| crystal | space group | case | method | remark | result |
|---|---|---|---|---|---|
| cubic Zn3MnSe4 | P-43m | - | r²SCAN+rVV10 | - | K_0 64 GPa |
| monoclinic InGaZnO4 | P2/m | zinc vacancy defect (Vac_{Zn}), ordered alloy | HSE06 | the host may rearrange around v_Zn(+1); a lower state of v_Zn(+1) may be missing | metastable E(+/0) - E_VBM 1.27 eV; metastable E_CBM - E(+/0) 1.72 eV |
| (0001) trigonal ZrP2O6F2 surface | P-3m1 | F-terminated, with P beneath, from the bulk band edges | r²SCAN+rVV10 | - | surface electron affinity 3.50 eV |
| tetragonal MgHgZn2Se4 | I-42m | - | r²SCAN+rVV10 | - | α_V/3 at 300 K 5.7 ×10⁻⁶ K⁻¹; linear thermal expansivity α averaged over the range 300–1000 K 6.2 ×10⁻⁶ K⁻¹; coefficient of thermal expansion at 300 K in the full quasiharmonic approximation 5.9 ×10⁻⁶ K⁻¹; average Gruneisen parameter at 300 K 0.63; thermal pressure slope α_V·K_T at 300 K 0.99 MPa/K; volumetric expansion from zero-point vibrations relative to the static lattice 0.39 % of volume |
| monoclinic Ca2Pd6InB | C2/m | - | r²SCAN | - | Re(ε) at 633 nm -2.2; Im(ε) at 633 nm 23 |
| tetragonal AuInAl | P4/nmm | - | r²SCAN | - | mean Bader charge on gold atoms -2.34 e; mean Bader charge on indium atoms 0.47 e; mean Bader charge on aluminum atoms 1.87 e |
| (0001) hexagonal YH3O3 surface | - | 7.0 Å thin film | HSE12s | - | computed E_gap 5.78 eV |
| Ta2CrFe | Cmcm | - | r²SCAN | - | reflectivity at 450 nm 56 %; reflectivity at 550 nm 59 %; reflectivity at 633 nm 60 %; reflectivity at 650 nm 59 % |
| cubic Cs2WI6 | Fm-3m | - | PBEsol | - | K_0 13 GPa |
| LaCuTe2 | P3m1 | - | r²SCAN+rVV10 | - | crystallographic density D_x 6.27 g/cm3; cohesive energy of the solid 4.44 eV/atom |
| triclinic BaGeB2S6 | P1 | - | r²SCAN | - | refractive index n for polarisation along θ = 67° from z, φ = 167° from x 2.344; refractive index n for polarisation along θ = 81° from z, φ = −99° from x 2.371; refractive index n for polarisation along θ = 25° from z, φ = 11° from x 2.465 |
| monoclinic KScBr4 | C2/c | - | HSE06 | - | computed minimum direct band gap 4.14 eV; computed energy gap including spin-orbit interaction 4.10 eV |
| monoclinic YCrF5 | P2_1/c | - | r²SCAN+U | - | m(Cr) 3.05 Bohr magnetons |
| monoclinic Rb2Hg2SnTe4 | C2/m | hydrogen at an interstitial site (H_{i}) | r²SCAN+rVV10 with HSE06 band edges | - | E(+/-) - E_VBM 0.58 eV; E_CBM - E(+/-) 0.16 eV |
| BaAu4In2Ga | R-3m | - | r²SCAN | - | electric field gradient V_zz at Ba -2.38 ×10²¹ V/m²; Ba-site field-gradient asymmetry parameter 0.00; magnitude of the Ba quadrupole coupling constant 13.6 MHz; max. NQR freq. (Ba) 6.78 MHz; electric field gradient V_zz at In 5.83 ×10²¹ V/m²; In-site field-gradient asymmetry parameter 0.00 |
| scheelite-type SrWO4 | - | ε_[110] = -0.8%, uniaxial | r²SCAN | - | elastic strain energy 0.323 meV per atom; tension-positive uniaxial stress -0.874 GPa |
| InAl2Sb3 | Cc | - | HSE06 | - | computed minimum direct band gap 1.62 eV; computed energy gap including spin-orbit interaction 1.39 eV; computed minimum direct band gap with spin-orbit coupling 1.39 eV |
| rhombohedral Sr2CaAg2Al7 | R-3m | - | r²SCAN | metallic, and in good metals electrons carry most of the heat | B/G 1.56; longitudinal elastic wave velocity (v_l) 5.39 km s⁻¹; transverse speed of sound 3.17 km s⁻¹; mean sound velocity v_m 3.51 km s⁻¹; θ_Debye 376 K; theoretical minimum κ_L 0.85 W/m-K |
| orthorhombic BaLaCuTe2Se | Cmcm | - | HSE06 + spin-orbit coupling | - | intrinsic σ/τ at 600 K 2.6e-05 ×10¹⁸ per Ω m s; intrinsic σ/τ at 900 K 0.0026 ×10¹⁸ per Ω m s |
| monoclinic ScGa7N8 | Cm | nitrogen self-interstitial (N_{i}), in the growth environment that most promotes this defect | r²SCAN with HSE06 band edges | - | charge-state +2 formation energy (E_F at the VB maximum) 2.11 eV; charge-state +1 formation energy (E_F at the VB maximum) 3.16 eV; charge-state 0 formation energy (E_F at the VB maximum) 4.76 eV; charge-state -1 formation energy (E_F at the VB maximum) 7.40 eV |
| tetragonal Rb2GeClBr5 | I4mm | biaxial ε_∥ = +1.6%, (001) plane | DSH | - | computed smallest direct gap 3.704 eV |
| orthorhombic Pd3Sn | Pmmn | - | r²SCAN | - | ΔE_f -0.48 eV/atom |
| orthorhombic LiNiGeO4 | Imma | - | r²SCAN+U | - | m(Ni) 0.99 Bohr magnetons |
| Co2Mn0.5V0.5Al | Fm-3m | substitutionally disordered alloy | r²SCAN | - | mean first-shell distance R for Co–Mn pairs 2.49 Å; mean first-shell distance R for Co–V pairs 2.44 Å |